According to GAM, HgWN2 (space group P63/mmc) has a conventional cell volume of 112.4 Å³ and a number of formula units Z of 2.